{"formula": "La4Pt2Au5", "sg": "P2/m", "xc": "r2SCAN meta-GGA", "unit cell volume (11 atoms) [Å³]": 271.6}
{"formula": "Al5InN6", "sg": "C2/m", "xc": "DFT (PBEsol)", "unit cell volume [Å³]": 218.2, "number of formula units Z": 2}
{"formula": "Ba3Sr2Ti5O15", "sg": "C2/m", "xc": "optB86b-vdW", "unit cell volume (50 atoms) [Å³]": 621.0}
{"formula": "GdCoAgB2", "sg": "I-4m2", "xc": "DFT (PBEsol)", "unit cell volume [Å³]": 125.2, "number of atoms in the cell": 10, "volume per atom [Å³]": 12.52}
{"formula": "antifluorite sodium oxide", "xc": "rSCAN", "unit cell volume [Å³]": 166.7, "number of formula units Z": 4}
{"formula": "Ti2MoAl5", "sg": "Pmmm", "xc": "MS-B86bl", "unit cell volume (Z = 1) [Å³]": 126.0, "volume per atom [Å³]": 15.75}
{"formula": "Ta4ZnGeC2", "sg": "P-6m2", "xc": "rSCAN", "unit cell volume [Å³]": 113.4, "number of formula units Z": 1}
{"formula": "La3IrNi2Sn3", "sg": "P-62m", "xc": "DFT (PBEsol)", "unit cell volume (Z = 1) [Å³]": 196.2, "volume per atom [Å³]": 21.80}
{"formula": "Hf5S8", "sg": "R-3m", "xc": "r2SCAN meta-GGA", "unit cell volume (hexagonal axes) [Å³]": 794.4, "number of formula units Z": 3, "volume per atom [Å³]": 20.37}
{"formula": "BeHgSi2As4", "sg": "I-4", "xc": "r2SCAN+rVV10", "unit cell volume (16 atoms) [Å³]": 338.4}
{"formula": "MnHf(BO3)2", "sg": "R-3", "xc": "DFT (PBE)", "unit cell volume (hexagonal axes, 30 atoms) [Å³]": 316.8, "volume per atom [Å³]": 10.56}
{"formula": "InHSe", "sg": "P-1", "xc": "r2SCAN+D3(BJ)", "unit cell volume (Z = 2) [Å³]": 146.9}
{"formula": "NiAs-type manganese selenide", "xc": "SevenNet-l3i5 (machine-learned potential)", "unit cell volume (Z = 2) [Å³]": 76.70}
{"formula": "Pb3O4", "sg": "Pbam", "xc": "r2SCAN meta-GGA", "unit cell volume (14 atoms) [Å³]": 238.6}
{"formula": "IrBrCl3", "sg": "Cc", "xc": "r2SCAN+rVV10", "unit cell volume [Å³]": 475.2, "number of atoms in the cell": 20, "volume per atom [Å³]": 23.76}
{"formula": "In2Sn2Te3", "sg": "R-3m", "xc": "vdW-DF-cx", "unit cell volume (hexagonal axes, 21 atoms) [Å³]": 646.0, "volume per atom [Å³]": 30.76}